[r2SCAN] scandium gold germanide Sc4Au3Ge (R-3m): interband part of Im ε(ω) at a photon energy of 0.5 eV = 91, interband part of Im ε(ω) at a photon energy of 0.75 eV = 31, interband part of Im ε(ω) at a photon energy of 1 eV = 19, interband part of Im ε(ω) at a photon energy of 1.25 eV = 13, interband part of Im ε(ω) at a photon energy of 1.5 eV = 11, interband part of Im ε(ω) at a photon energy of 2 eV = 9.6
[r2SCAN] rhodium tin boride Rh7Sn3B2 (Cmmm): interband part of Im ε(ω) at a photon energy of 3 eV = 11, interband part of Im ε(ω) at a photon energy of 5 eV = 11
[r2SCAN] Pd3Pt4Sn intermetallic (Pmma): interband part of Im ε(ω) at a photon energy of 3 eV = 11, interband part of Im ε(ω) at a photon energy of 5 eV = 5.9
[r2SCAN] Mg3PdZn2 (P4/mmm): interband part of Im ε(ω) at a photon energy of 3 eV = 5.5, interband part of Im ε(ω) at a photon energy of 5 eV = 2.2
[r2SCAN] Ru2ZrIn (Fm-3m): interband part of Im ε(ω) at a photon energy of 3 eV = 21, interband part of Im ε(ω) at a photon energy of 5 eV = 10
[r2SCAN] Y5Ni2Al3 intermetallic (Cmcm): interband part of Im ε(ω) at a photon energy of 3 eV = 11, interband part of Im ε(ω) at a photon energy of 5 eV = 5.5
[r2SCAN] HfTi2Mo intermetallic (P4/mmm): interband part of Im ε(ω) at a photon energy of 3 eV = 17, interband part of Im ε(ω) at a photon energy of 5 eV = 11
[r2SCAN] Hf3Ni2Ir intermetallic (Cmmm): interband part of Im ε(ω) at a photon energy of 3 eV = 11, interband part of Im ε(ω) at a photon energy of 5 eV = 12
[r2SCAN] hafnium zirconium carbide HfZr2C2 (Immm): interband part of Im ε(ω) at a photon energy of 3 eV = 10, interband part of Im ε(ω) at a photon energy of 5 eV = 8.7
[r2SCAN] Sr2Rh4AuSn3 intermetallic (P-4m2): interband part of Im ε(ω) at a photon energy of 3 eV = 9.4, interband part of Im ε(ω) at a photon energy of 5 eV = 4.6
[r2SCAN] Y3NiPd2 (P4/mmm): interband part of Im ε(ω) at a photon energy of 0.5 eV = 11, interband part of Im ε(ω) at a photon energy of 0.75 eV = 4.9, interband part of Im ε(ω) at a photon energy of 1 eV = 7.9, interband part of Im ε(ω) at a photon energy of 1.25 eV = 14, interband part of Im ε(ω) at a photon energy of 1.5 eV = 14, interband part of Im ε(ω) at a photon energy of 2 eV = 8.9
[r2SCAN] strontium rhodium boride SrRh6B4 (P6/mmm): interband part of Im ε(ω) at a photon energy of 0.5 eV = 17, interband part of Im ε(ω) at a photon energy of 0.75 eV = 16, interband part of Im ε(ω) at a photon energy of 1 eV = 16, interband part of Im ε(ω) at a photon energy of 1.25 eV = 23, interband part of Im ε(ω) at a photon energy of 1.5 eV = 27, interband part of Im ε(ω) at a photon energy of 2 eV = 15
[r2SCAN] PdSb2O4 (P4/ncc): interband part of Im ε(ω) at a photon energy of 3 eV = 2.1, interband part of Im ε(ω) at a photon energy of 5 eV = 6.6
[r2SCAN] Y4Au2Zn intermetallic (R-3m): interband part of Im ε(ω) at a photon energy of 0.5 eV = 86, interband part of Im ε(ω) at a photon energy of 0.75 eV = 39, interband part of Im ε(ω) at a photon energy of 1 eV = 31, interband part of Im ε(ω) at a photon energy of 1.25 eV = 22, interband part of Im ε(ω) at a photon energy of 1.5 eV = 15, interband part of Im ε(ω) at a photon energy of 2 eV = 8.8
[r2SCAN] HfZr7 intermetallic (Immm): interband part of Im ε(ω) at a photon energy of 3 eV = 17, interband part of Im ε(ω) at a photon energy of 5 eV = 7.2
[r2SCAN] HfPdZn4 intermetallic (P6/mmm): interband part of Im ε(ω) at a photon energy of 0.5 eV = 59, interband part of Im ε(ω) at a photon energy of 0.75 eV = 67, interband part of Im ε(ω) at a photon energy of 1 eV = 40, interband part of Im ε(ω) at a photon energy of 1.25 eV = 22, interband part of Im ε(ω) at a photon energy of 1.5 eV = 15, interband part of Im ε(ω) at a photon energy of 2 eV = 16
[r2SCAN] NiRu2Al3 intermetallic (Cmmm): interband part of Im ε(ω) at a photon energy of 0.5 eV = 30, interband part of Im ε(ω) at a photon energy of 0.75 eV = 24, interband part of Im ε(ω) at a photon energy of 1 eV = 19, interband part of Im ε(ω) at a photon energy of 1.25 eV = 16, interband part of Im ε(ω) at a photon energy of 1.5 eV = 18, interband part of Im ε(ω) at a photon energy of 2 eV = 14
[r2SCAN] iron germanide Fe3Ge (Pmmn): interband part of Im ε(ω) at a photon energy of 3 eV = 13, interband part of Im ε(ω) at a photon energy of 5 eV = 7.4
[r2SCAN] CrMnFeGa intermetallic (F-43m): interband part of Im ε(ω) at a photon energy of 0.5 eV = 38, interband part of Im ε(ω) at a photon energy of 0.75 eV = 45, interband part of Im ε(ω) at a photon energy of 1 eV = 29, interband part of Im ε(ω) at a photon energy of 1.25 eV = 12, interband part of Im ε(ω) at a photon energy of 1.5 eV = 10, interband part of Im ε(ω) at a photon energy of 2 eV = 16
[r2SCAN] Rh2IrAl8 intermetallic (Cm): interband part of Im ε(ω) at a photon energy of 0.5 eV = 58, interband part of Im ε(ω) at a photon energy of 0.75 eV = 46, interband part of Im ε(ω) at a photon energy of 1 eV = 31, interband part of Im ε(ω) at a photon energy of 1.25 eV = 20, interband part of Im ε(ω) at a photon energy of 1.5 eV = 15, interband part of Im ε(ω) at a photon energy of 2 eV = 14
[r2SCAN] PtAgZn2 (P4/mmm): interband part of Im ε(ω) at a photon energy of 0.5 eV = 52, interband part of Im ε(ω) at a photon energy of 0.75 eV = 27, interband part of Im ε(ω) at a photon energy of 1 eV = 20, interband part of Im ε(ω) at a photon energy of 1.25 eV = 16, interband part of Im ε(ω) at a photon energy of 1.5 eV = 13, interband part of Im ε(ω) at a photon energy of 2 eV = 8.7
[r2SCAN] HfRhPdGa intermetallic (F-43m): interband part of Im ε(ω) at a photon energy of 0.5 eV = 51, interband part of Im ε(ω) at a photon energy of 0.75 eV = 27, interband part of Im ε(ω) at a photon energy of 1 eV = 26, interband part of Im ε(ω) at a photon energy of 1.25 eV = 25, interband part of Im ε(ω) at a photon energy of 1.5 eV = 13, interband part of Im ε(ω) at a photon energy of 2 eV = 8.0
[r²SCAN+rVV10] AgSn2GeTe4 (P2/m): interband part of Im ε(ω) at a photon energy of 0.5 eV = 26, interband part of Im ε(ω) at a photon energy of 0.75 eV = 39, interband part of Im ε(ω) at a photon energy of 1 eV = 47, interband part of Im ε(ω) at a photon energy of 1.25 eV = 49, interband part of Im ε(ω) at a photon energy of 1.5 eV = 49, interband part of Im ε(ω) at a photon energy of 2 eV = 28
[r2SCAN] MgPd5Zn6 intermetallic (Immm): interband part of Im ε(ω) at a photon energy of 0.5 eV = 93, interband part of Im ε(ω) at a photon energy of 0.75 eV = 40, interband part of Im ε(ω) at a photon energy of 1 eV = 22, interband part of Im ε(ω) at a photon energy of 1.25 eV = 19, interband part of Im ε(ω) at a photon energy of 1.5 eV = 12, interband part of Im ε(ω) at a photon energy of 2 eV = 6.7